Simulation summary

Calculations on CsRbLi4AsP (space group Pmm2) with r²SCAN yield a volume of the unit cell of 201.8 Å³, a number of formula units Z of 1 and a volume per atom of 25.22 Å³. With vdW-DF3-opt2, we obtain for VSn (space group R-3m) a unit-cell volume (hexagonal axes) of 107.2 Å³ and a number of formula units Z of 3. Calculations on UFeGa5 (space group P4/mmm) with GGA-PBEsol yield a unit cell volume of 116.3 Å³ and a number of formula units Z of 1. With r²SCAN, we obtain for Ta5Mo (space group P4/mmm) a conventional cell volume (Z = 1) of 105.5 Å³. With DFT-LDA, we obtain for Y2AgSn (space group Fm-3m) a cell volume V (16 atoms) of 373.7 Å³. With GGA-PBEsol, we obtain for CaCuO2 (space group Cmcm) a volume of the unit cell of 197.0 Å³ and a number of atoms in the cell of 16. Calculations on L10 AuAg with EAM (force field) yield a cell volume of 33.50 Å³ and a number of atoms in the cell of 2. With r²SCAN, we obtain for Ba2SrNb2O8 (space group P21) a volume of the unit cell of 437.1 Å³ and a number of formula units Z of 2. Calculations on Cs2BaCd2O4 (space group C2/m) with MACE-MPA-0+D3(BJ) (machine-learned potential) yield a volume of the conventional unit cell (18 atoms) of 415.8 Å³. With r²SCAN, we obtain for Zn2Hg3Te5 (space group I-4m2) a cell volume V of 652.1 Å³ and a number of formula units Z of 2. Calculations on Y8C3I10 (space group C2/m) with r2SCAN+rVV10 yield a cell volume V of 1251 Å³, a number of atoms in the cell of 42 and a volume per atom of 29.79 Å³. With GGA-PBEsol, we obtain for InBi (space group P63/mmc) a unit cell volume (4 atoms) of 120.4 Å³. With MACE-MPA-0 (machine-learned potential), we obtain for GeHf2O6 (space group C222) a conventional cell volume of 399.4 Å³ and a number of atoms in the cell of 18. With r2SCAN+D3(BJ), we obtain for SnP (tin monophosphide) (space group P-3m1) a conventional cell volume of 101.7 Å³, a number of formula units Z of 2 and a volume per atom of 25.42 Å³. Calculations on GaP (space group R-3m) with PET-MAD-S 1.6 (machine-learned potential) yield a unit cell volume (hexagonal axes, 12 atoms) of 243.3 Å³. With r2SCAN+rVV10, we obtain for VPdCuP2 (space group P21/m) a unit-cell volume (10 atoms) of 134.3 Å³ and a volume per atom of 13.43 Å³. With vdW-DF3-opt2, we obtain for Au2Al (space group Fm-3m) a conventional cell volume (Z = 4) of 221.9 Å³ and a volume per atom of 18.49 Å³. Calculations on YScO3 (yttrium scandate) (space group Imma) with r2SCAN+D3(BJ) yield a volume of the unit cell of 247.7 Å³ and a number of atoms in the cell of 20. Calculations on CaSn2Se3 (space group P-3m1) with PET-MAD-S 1.6 (machine-learned potential) yield a unit-cell volume (6 atoms) of 163.7 Å³. Calculations on NaLaPdO3 (space group P-1) with r²SCAN yield a unit cell volume (12 atoms) of 174.5 Å³. Calculations on BaFe2PAs (space group I4mm) with GGA-PBEsol yield a unit cell volume of 181.6 Å³ and a number of formula units Z of 2. With r²SCAN, we obtain for EuZrP2 (space group R-3m) a conventional cell volume (hexagonal axes) of 260.3 Å³, a number of atoms in the cell of 12 and a volume per atom of 21.69 Å³. Calculations on SrLaAuIn (space group F-43m) with r2SCAN-L yield a cell volume V of 477.5 Å³ and a number of atoms in the cell of 16. With r²SCAN, we obtain for TaFe3 (space group I-42d) a volume of the unit cell (48 atoms) of 629.8 Å³.